Calculated properties

[DFT (r2SCAN)] MgNiZn2 (#139): ρλ product along the least favorable axis = 17.2 ×10⁻¹⁶ Ω m²
[DFT (r2SCAN)] La5Ru2Bi (I4/mcm): ρλ product along the least favorable axis = 34.8 ×10⁻¹⁶ Ω m²
[DFT (r2SCAN)] Pr3Sn5 (Cmcm): ρλ product along the least favorable axis = 31.1 ×10⁻¹⁶ Ω m²
[DFT (r2SCAN)] Gd3Mg3AuTl2 (#189): ρλ product along the least favorable axis = 64.6 ×10⁻¹⁶ Ω m²
[r2SCAN+U] InVO2 (#12): ρλ product along the least favorable axis = 726 ×10⁻¹⁶ Ω m²
[r2SCAN+rVV10] Tl3Sr2CeSe6 (#12): ρλ product along the least favorable axis = 67.8 ×10⁻¹⁶ Ω m²
[DFT (r2SCAN)] Ca2Pt4Al3Si (#115): ρλ product along the least favorable axis = 32.2 ×10⁻¹⁶ Ω m²
[DFT (r2SCAN)] CaSc3Zn4 (P4/mmm): ρλ product along the least favorable axis = 21.0 ×10⁻¹⁶ Ω m²